With r2SCAN, we obtain for Y4AgAl3 [P4/mmm] a bulk modulus of 67 GPa.
With r2SCAN, we obtain for Sr2Pd4GaSb3 [P-4m2] a volume of 22.4 Å³ per atom.
Calculations on tetragonal SnO(001) deposited on rhombohedral SnSb2Te4(0001) with r²SCAN+rVV10 with HSE06 band edges yield a VBM of SnO relative to SnSb2Te4 of 0.111 eV and a CBM of SnO relative to SnSb2Te4 of 0.135 eV.
With r2SCAN, we obtain for Ca3Zn2P4 [C2/m] (temp. 300 K) a median free path of the heat carriers of 25 nm, a median group speed of heat-conducting phonon modes of 3.0 km/s and a median τ_ph (heat carriers) of 7.5 ps.